C$_{16}$H$_{14}$N$_4$NiO$_6$S$_4$ (space group P-1)
functional: r2SCAN+rVV10
E_above_hull: 201 meV atom⁻¹
cohesive energy: 4.97 eV atom⁻¹
calculated density: 1.90 g cm⁻³

Tm2O3 (space group Ia-3)
functional: r2SCAN
remark: 4f levels left out
E_above_hull: 0.0 meV atom⁻¹
calculated density: 9.15 g cm⁻³
experiment: density 8.83 g/cm³ (cubic, theoretical density)

Mn$_9$(PO$_4$)$_8$ (space group P-1)
functional: r2SCAN+U
E_above_hull: 62 meV atom⁻¹
calculated density: 3.30 g cm⁻³

KCuPuBr$_5$ (space group C2/c)
functional: r2SCAN+U
E_above_hull: 46 meV atom⁻¹
calculated density: 4.49 g cm⁻³

C$_{16}$H$_8$F$_3$I$_3$N$_2$ (space group Pc)
functional: r2SCAN+rVV10
E_above_hull: 365 meV atom⁻¹
cohesive energy: 5.05 eV atom⁻¹
calculated density: 2.59 g cm⁻³
formation enthalpy with spin-orbit coupling: -0.090 eV atom⁻¹

ordered ZnSe$_{0.25}$S$_{0.75}$ (space group P-43m)
functional: r2SCAN
E_above_hull: 8 meV atom⁻¹
cohesive energy: 3.10 eV atom⁻¹
calculated density: 4.46 g cm⁻³

CmHI$_2$ (space group R3m)
functional: r2SCAN+rVV10
E_above_hull: 0.0 meV atom⁻¹
cohesive energy: 3.67 eV atom⁻¹
calculated density: 7.57 g cm⁻³
M$_{tot}$: 0.00 μB per formula unit
formation enthalpy with spin-orbit coupling: -1.301 eV atom⁻¹

Fr2KAl3F12 (space group R-3m)
functional: r2SCAN
E_above_hull: 0.0 meV atom⁻¹
calculated density: 4.75 g cm⁻³
formation enthalpy with spin-orbit coupling: -3.649 eV atom⁻¹

Fe$_2$SnBr$_8$ (space group C2/m)
functional: r2SCAN+U+rVV10
E_above_hull: 137 meV atom⁻¹
calculated density: 3.99 g cm⁻³
formation enthalpy with spin-orbit coupling: -0.653 eV atom⁻¹

AuOsBr$_6$ (space group C2/m)
functional: r2SCAN+rVV10
E_above_hull: 18 meV atom⁻¹
cohesive energy: 2.84 eV atom⁻¹
calculated density: 6.31 g cm⁻³
formation enthalpy with spin-orbit coupling: -0.171 eV atom⁻¹

C$_{10}$H$_8$F$_6$N$_8$O (space group Cc)
functional: r2SCAN+rVV10
E_above_hull: 219 meV atom⁻¹
cohesive energy: 4.84 eV atom⁻¹
calculated density: 1.88 g cm⁻³

trigonal SrMg2MnH8 (space group P-3m1)
functional: r2SCAN
E_above_hull: 0.0 meV atom⁻¹
cohesive energy: 2.63 eV atom⁻¹
calculated density: 2.82 g cm⁻³

ZnSnP$_4$O$_{12}$ (space group C2/c)
functional: r2SCAN
E_above_hull: 64 meV atom⁻¹
cohesive energy: 5.02 eV atom⁻¹
calculated density: 3.52 g cm⁻³
formation enthalpy with spin-orbit coupling: -2.112 eV atom⁻¹

K4La3NpSe8 (space group R-3m)
functional: r2SCAN+rVV10
E_above_hull: 1 meV atom⁻¹
cohesive energy: 4.71 eV atom⁻¹
calculated density: 4.76 g cm⁻³
formation enthalpy with spin-orbit coupling: -1.990 eV atom⁻¹

Sr$_3$SnS$_4$ (space group Pmmm)
functional: r2SCAN+rVV10
E_above_hull: 40 meV atom⁻¹
cohesive energy: 4.66 eV atom⁻¹
calculated density: 3.98 g cm⁻³
formation enthalpy with spin-orbit coupling: -1.957 eV atom⁻¹

NiPuF$_6$ (space group R-3)
functional: r2SCAN+U
E_above_hull: 61 meV atom⁻¹
calculated density: 5.88 g cm⁻³